| Crystal | Symmetry | Case | Functional | Remark | Result | experiment |
|---|---|---|---|---|---|---|
| U2Co2Al | P4/mbm | - | r2SCAN | - | lightness (L*) 82; colour parameter a* -1; CIELAB b* 5; CIE 1976 a,b chroma 5 | - |
| La2NiPt3In2 | P3m1 | - | r2SCAN | - | electric field gradient (EFG) V$_{zz}$ at nickel nuclei 2.09 ×10²¹ V/m²; η$_{Q}$(Ni) 0.00; unsigned quadrupole coupling constant (QCC) of Ni 8.17 MHz; highest nuclear quadrupole resonance frequency of nickel 4.09 MHz | - |
| Mg$_{4}$Ir$_{7}$Sb$_{6}$ | Im$\bar{3}$m, No. 229 | - | r2SCAN | metallic, and in good metals electrons carry most of the heat | ratio of bulk to shear moduli (K/G) 2.06; v$_{l}$ 4.65 km s⁻¹; shear-wave speed c$_{s}$ 2.52 km s⁻¹; Debye velocity 2.81 km s⁻¹; T$_{Debye}$ 318 K; minimum phonon thermal conductivity 0.78 W m-1 K-1 | - |
| tantalum-silicon glass (62 at.% Ta and 38 at.% Si) | - | - | r2SCAN | a learned potential made the glass; this method failed its lab check | κ$_{tot}$ at 600 K 7.97 W m-1 K-1 | - |
| VW$_{3}$Cr$_{4}$ | P4/mmm, No. 123 | - | r2SCAN | - | local magnetic moment on V -1.07 μB | - |
| Na$_{2}$CrO$_{4}$ (sodium chromate(VI)) | Cmcm, No. 63 | - | HSE06 | - | birefringence at 193 nm from the HSE06 band structure 0.235; refractive index n at 193 nm from the HSE06 band structure 2.24 | - |
| NbNiAu | C2/m | - | r2SCAN | - | electric field gradient (EFG) V$_{zz}$ at niobium nuclei 1.14 ×10²¹ V/m²; unsigned quadrupole coupling constant (QCC) of Nb 8.80 MHz; highest nuclear quadrupole resonance frequency of niobium 1.38 MHz; electric field gradient (EFG) V$_{zz}$ at nickel nuclei 2.49 ×10²¹ V/m²; η$_{Q}$(Ni) 0.33 | - |
| Ba$_{2}$Pd$_{5}$Ag$_{5}$ | Pmmm, No. 47 | - | r2SCAN | - | elastic constant C$_{11}$ 179 GPa; elastic constant C$_{12}$ 65.0 GPa; elastic constant C$_{13}$ 58.2 GPa; elastic constant C$_{22}$ 128 GPa; elastic constant C$_{23}$ 59.2 GPa; elastic constant C$_{33}$ 131 GPa | - |
| Cd$_{5}$SeTe$_{4}$ | I$\bar{4}$m2, No. 119 | - | PBEsol | without LO-TO splitting | highest phonon wavenumber at q = 0 (without LO–TO splitting) 171 cm-1 | - |
| As2O3 | P31c | at 2.5 GPa | HISS | - | computed band gap 4.46 eV | As2O3 (monoclinic, P21/c) at ambient pressure: band gap = 4.0 eV |
| InSbS$_{2}$ | R3m, No. 160 | (0001)-plane biaxial strain: +0.75% | r2SCAN+rVV10 | - | computed E$_{g}$^dir 0.727 eV | - |
| CuAgAu$_{2}$ | P4/mmm, No. 123 | - | r2SCAN | - | volume-normalised absorption cross-section of a small spherical particle in water over 400–700 nm 31 μm²/μm³; volume-normalised absorption cross-section of a small spherical particle in water over 700–1350 nm 1.0 μm²/μm³ | - |
| La10US16 | P-4, No. 81 | - | r2SCAN | - | number of electrons in occupied 5d states per La atom 1.7; number of electrons in occupied 4f states per La atom 0.2; occupied La 4f band centre relative to E$_{F}$ -3.58 eV; number of electrons in occupied 6d states per U atom 1.9; number of electrons in occupied 5f states per U atom 3.2; occupied U 5f band centre relative to E$_{F}$ -0.98 eV | - |
| BaPbMnSe$_{3}$ | Cmcm, No. 63 | - | r2SCAN with spin–orbit coupling | - | magnetocrystalline anisotropy coefficient 0.038 MJ/m³; magnetic anisotropy energy (MAE) 0.041 meV per magnetic atom | - |
| Cr$_{2}$Ta$_{2}$O$_{11}$ | R$\bar{3}$m, No. 166 | - | r2SCAN+U | - | net magnetization 0.00 Bohr magnetons per atom | - |
| RhSbTe(210) | P2$_{1}$3, No. 198 | - | r2SCAN | - | surface energy 1.10 J/m^2 | - |